Simulation summary

| Compound | Space group | Theory | Longest Ir–neighbour distance in the first coordination sphere [angstrom] |
|---|---|---|---|
| TaIr2 | Cmmm | r2SCAN meta-GGA | 2.886 |